When YBiO4 in P2/c is calculated with r²SCAN, the calculated least direct gap is 1.22 eV. When ZrGe<sub>2</sub>O<sub>6</sub> in P-31m is calculated with r²SCAN, the calculated least direct gap is 4.28 eV. We ran HSE06 on K2BaBe2F8 in R-3m and found that its calculated least direct gap is 9.80 eV and its calculated band gap with spin-orbit coupling is 9.72 eV. When PdCuY<sub>2</sub>O<sub>6</sub> in P2<sub>1</sub>/c is calculated with HSE06, the calculated least direct gap is 2.23 eV.